DFT results

CdSe/ZnTe heterojunction on GaSb(001) by HSE06 with spin–orbit coupling => CBO (ZnTe relative to CdSe) 1.35 eV, VBO (CdSe relative to ZnTe) -0.780 eV, theoretical band gap of CdSe 1.39 eV, theoretical band gap of ZnTe 1.96 eV; vs observed: the interface of ZnTe with CdSe (zincblende): conduction band offset 1.22 eV (in size, film, type II alignment, x-ray photoelectron spectroscopy), valence band offset 0.64 eV (in size, film, type II alignment, x-ray photoelectron spectroscopy)
Al0.6875Ga0.3125N/AlN on AlN(10−10) by HSE06 with spin–orbit coupling => CBO (AlN relative to Al$_{0.6875}$Ga$_{0.3125}$N) 0.481 eV, theoretical band gap of Al$_{0.6875}$Ga$_{0.3125}$N 4.865 eV, theoretical band gap of AlN 5.635 eV
Si0.03125Ge0.96875/GaAs on GaAs(110) by HSE06 with spin–orbit coupling (remark: this method failed a lab check: barrier for electrons) => CBO (GaAs relative to Si$_{0.03125}$Ge$_{0.96875}$) 0.016 eV
GaAsP (P fraction 0.8125)/GaAs heterojunction on GaAs(001) by HSE06 with spin–orbit coupling => CBO (GaAs relative to GaAs$_{0.1875}$P$_{0.8125}$) -0.114 eV, VBO (GaAs$_{0.1875}$P$_{0.8125}$ relative to GaAs) -0.215 eV, theoretical band gap of GaAs$_{0.1875}$P$_{0.8125}$ 1.633 eV, theoretical band gap of GaAs 1.304 eV
NaSbO$_3$/AgTa$_{0.25}$Nb$_{0.75}$O$_3$ heterojunction on NaSbO$_3$(001) by a dielectric-dependent hybrid with spin–orbit coupling (remark: this method failed a lab check: barrier for electrons) => CBO (AgTa$_{0.25}$Nb$_{0.75}$O$_3$ relative to NaSbO$_3$) 0.283 eV
Sr$_{0.5}$Ca$_{0.5}$HfO$_3$/KNbO$_3$ heterojunction on AgTa$_{0.25}$Nb$_{0.75}$O$_3$(001) by a dielectric-dependent hybrid with spin–orbit coupling (remark: this method failed a lab check: barrier for electrons) => CBO (KNbO$_3$ relative to Sr$_{0.5}$Ca$_{0.5}$HfO$_3$) -3.080 eV
AlAsP (P fraction 0.1875)/In$_{0.125}$Al$_{0.1875}$Ga$_{0.6875}$As heterojunction on GaAs(001) by HSE06 with spin–orbit coupling => CBO (In$_{0.125}$Al$_{0.1875}$Ga$_{0.6875}$As relative to AlAs$_{0.8125}$P$_{0.1875}$) 0.0284 eV, VBO (AlAs$_{0.8125}$P$_{0.1875}$ relative to In$_{0.125}$Al$_{0.1875}$Ga$_{0.6875}$As) -0.604 eV, theoretical band gap of AlAs$_{0.8125}$P$_{0.1875}$ 1.96 eV, theoretical band gap of In$_{0.125}$Al$_{0.1875}$Ga$_{0.6875}$As 1.38 eV
SrZrO3/CaZr0.5Sn0.5O3 on KTaO3(001) by a dielectric-dependent hybrid with spin–orbit coupling (remark: this method failed a lab check: barrier for electrons) => CBO (CaZr$_{0.5}$Sn$_{0.5}$O$_3$ relative to SrZrO$_3$) 0.595 eV
β-Al0.75In0.5Ga0.75O3/β-(Al0.25Ga0.75)2O3 heterojunction on β-(Al0.25Ga0.75)2O3(001) by a dielectric-dependent hybrid with spin–orbit coupling => CBO (β-(Al0.25Ga0.75)2O3 relative to β-Al0.75In0.5Ga0.75O3) 0.393 eV, theoretical band gap of β-Al$_{0.75}$In$_{0.5}$Ga$_{0.75}$O$_3$ 4.987 eV, theoretical band gap of β-(Al0.25Ga0.75)2O3 5.547 eV
Al$_{0.5625}$Ga$_{0.4375}$As$_{0.1875}$Sb$_{0.8125}$/Al$_{0.75}$Ga$_{0.25}$As$_{0.5}$Sb$_{0.5}$ heterojunction on InP(001) by HSE06 with spin–orbit coupling => CBO (Al$_{0.75}$Ga$_{0.25}$As$_{0.5}$Sb$_{0.5}$ relative to Al$_{0.5625}$Ga$_{0.4375}$As$_{0.1875}$Sb$_{0.8125}$) 0.026 eV, VBO (Al$_{0.5625}$Ga$_{0.4375}$As$_{0.1875}$Sb$_{0.8125}$ relative to Al$_{0.75}$Ga$_{0.25}$As$_{0.5}$Sb$_{0.5}$) 0.398 eV, theoretical band gap of Al$_{0.5625}$Ga$_{0.4375}$As$_{0.1875}$Sb$_{0.8125}$ 1.133 eV, theoretical band gap of Al$_{0.75}$Ga$_{0.25}$As$_{0.5}$Sb$_{0.5}$ 1.557 eV
AlAs0.0625Sb0.9375/In0.875Ga0.125As0.875P0.125 on InAs(110) by HSE06 with spin–orbit coupling => CBO (In$_{0.875}$Ga$_{0.125}$As$_{0.875}$P$_{0.125}$ relative to AlAs$_{0.0625}$Sb$_{0.9375}$) -1.353 eV, VBO (AlAs$_{0.0625}$Sb$_{0.9375}$ relative to In$_{0.875}$Ga$_{0.125}$As$_{0.875}$P$_{0.125}$) 0.228 eV, theoretical band gap of AlAs$_{0.0625}$Sb$_{0.9375}$ 1.426 eV, theoretical band gap of In$_{0.875}$Ga$_{0.125}$As$_{0.875}$P$_{0.125}$ 0.301 eV
KTa0.25Sb0.75O3/PbTi0.25Ge0.75O3 on LSAT(001) by a dielectric-dependent hybrid with spin–orbit coupling (remark: this method failed a lab check: barrier for electrons) => CBO (PbTi$_{0.25}$Ge$_{0.75}$O$_3$ relative to KTa$_{0.25}$Sb$_{0.75}$O$_3$) 0.547 eV
GaSb/Al0.625Ga0.375As0.1875Sb0.8125 on InAs(001) by HSE06 with spin–orbit coupling => CBO (Al$_{0.625}$Ga$_{0.375}$As$_{0.1875}$Sb$_{0.8125}$ relative to GaSb) 0.363 eV, VBO (GaSb relative to Al$_{0.625}$Ga$_{0.375}$As$_{0.1875}$Sb$_{0.8125}$) 0.379 eV, theoretical band gap of GaSb 0.610 eV, theoretical band gap of Al$_{0.625}$Ga$_{0.375}$As$_{0.1875}$Sb$_{0.8125}$ 1.352 eV
BaSn$_{0.5}$Ti$_{0.5}$O$_3$/Y$_{0.5}$Bi$_{0.5}$ScO$_3$ heterojunction on Y$_{0.5}$Bi$_{0.5}$ScO$_3$(001) by a dielectric-dependent hybrid with spin–orbit coupling (remark: this method failed a lab check: barrier for electrons) => CBO (Y$_{0.5}$Bi$_{0.5}$ScO$_3$ relative to BaSn$_{0.5}$Ti$_{0.5}$O$_3$) 0.583 eV
InAlP (In fraction 0.5625)/AlAsP (P fraction 0.5) heterojunction on GaAs(110) by HSE06 with spin–orbit coupling => CBO (AlAs$_{0.5}$P$_{0.5}$ relative to In$_{0.5625}$Al$_{0.4375}$P) -0.158 eV, VBO (In$_{0.5625}$Al$_{0.4375}$P relative to AlAs$_{0.5}$P$_{0.5}$) 0.0533 eV, theoretical band gap of In$_{0.5625}$Al$_{0.4375}$P 2.10 eV, theoretical band gap of AlAs$_{0.5}$P$_{0.5}$ 2.00 eV
AlAs$_{0.25}$P$_{0.6875}$Sb$_{0.0625}$/Al$_{0.875}$Ga$_{0.125}$As$_{0.875}$P$_{0.125}$ heterojunction on GaP$_{0.9375}$Sb$_{0.0625}$(001) by HSE06 with spin–orbit coupling => CBO (Al$_{0.875}$Ga$_{0.125}$As$_{0.875}$P$_{0.125}$ relative to AlAs$_{0.25}$P$_{0.6875}$Sb$_{0.0625}$) 0.175 eV, VBO (AlAs$_{0.25}$P$_{0.6875}$Sb$_{0.0625}$ relative to Al$_{0.875}$Ga$_{0.125}$As$_{0.875}$P$_{0.125}$) -0.191 eV, theoretical band gap of AlAs$_{0.25}$P$_{0.6875}$Sb$_{0.0625}$ 1.735 eV, theoretical band gap of Al$_{0.875}$Ga$_{0.125}$As$_{0.875}$P$_{0.125}$ 1.720 eV